Calculated properties

crystal & symmetry & theory & adsorption energy of intact NH3 (RPBE) [eV] \\
\hline
GeSc4Te3(201) surface & Cmmm & RPBE & -0.70 \\